crystal  symmetry  theory  unit-cell volume [Å³]  number of atoms in the cell  volume per atom [Å³]
ordered MnGa0.5Al0.5  P4/mmm  r2SCAN meta-GGA  55.88  4  13.97